When LaPd2Si (lanthanum palladium silicide) [R-3m, #166] is calculated with PBE, the unit-cell volume (hexagonal axes) is 247.4 Å³ and the number of formula units Z is 3.
When SnGe2WO8 [Cmm2] is calculated with PET-MAD-S 1.6 (machine-learned potential), the unit-cell volume is 254.6 Å³ and the number of formula units Z is 2.
When monoclinic copper(II) fluoride is calculated with r2SCAN, the unit-cell volume is 68.82 Å³ and the number of atoms in the cell is 6.
When NaSn2Sb2 (sodium tin antimonide) [R-3m, #166] is calculated with r2SCAN, the unit-cell volume (hexagonal axes) is 463.9 Å³ and the number of formula units Z is 3.
We ran PBEsol on Na2Li2CaP2 [R-3m] and found that its unit-cell volume (hexagonal axes, Z = 3) is 401.8 Å³.
We ran PET-OMAD-S+D3(BJ) (machine-learned potential) on 1T-tin diselenide [P-3m1, #164] and found that its unit-cell volume is 70.03 Å³ and its number of atoms in the cell is 3.
We ran r²SCAN+U on PbNpOsO6 (lead neptunium osmium oxide) [P-31c, #163] and found that its unit-cell volume (Z = 2) is 275.9 Å³ and its volume per atom is 15.33 Å³.
We ran r²SCAN+U+rVV10 on FeAuCl5 (iron gold chloride) [P-1, #2] and found that its unit-cell volume (14 atoms) is 366.2 Å³ and its volume per atom is 26.16 Å³.
We ran LAK on Ba2Mg6Ge3 [P-62m] and found that its unit-cell volume is 294.6 Å³, its number of atoms in the cell is 11 and its volume per atom is 26.78 Å³.
When the Au-Pd-In compound Au2PdIn [I-4m2, #119] is calculated with r2SCAN, the unit-cell volume (Z = 2) is 139.8 Å³.
When C49 TiSi2 [Cmcm] is calculated with r2SCAN, the unit-cell volume (Z = 4) is 169.9 Å³ and the volume per atom is 14.16 Å³.
We ran r2SCAN on the Ca-Y-Ga compound CaY3Ga2 [Pmc21, #26] and found that its unit-cell volume is 312.8 Å³, its number of formula units Z is 2 and its volume per atom is 26.07 Å³.
When BaMg2Bi2 [P-3m1] is calculated with r²SCAN+rVV10, the unit-cell volume (Z = 1) is 169.8 Å³.
We ran PET-OMAD-S (machine-learned potential) on Sr3AuIn3Ge2 [P-62m] and found that its unit-cell volume (Z = 1) is 227.6 Å³.
We ran r²SCAN+rVV10 on CuCrS2 [P3m1] and found that its unit-cell volume (4 atoms) is 64.68 Å³.
When gallium phosphate (GaPO4) [I-4, #82] is calculated with r2SCAN, the unit-cell volume (Z = 2) is 178.2 Å³.